When TiNH (F-43m) is calculated with DFT-r2SCAN, the unit cell volume is 101.4 Å³, the number of formula units Z is 4 and the volume per atom is 8.449 Å³.